DFT results

With DFT-PBEsol, we obtain for ordered Mg₀.₄Cd₀.₂Zn₀.₄S [I-4m2] (ε_biax = +3% in the (001) plane) a computed smallest direct gap of 2.052 eV.
Calculations on ordered Mg₀.₇₅Zn₀.₂₅O [C2/m] (at p = 1.5 GPa) with HSEsol yield a computed smallest direct gap of 5.613 eV.
With HSE06+D3, we obtain for PSF₃ [Pmn2₁] (at p = 1 GPa) a computed smallest direct gap of 6.178 eV.
Calculations on LiCo₂GaO₄ [I-42m] with SCAN+rVV10 yield a computed smallest direct gap of 1.536 eV.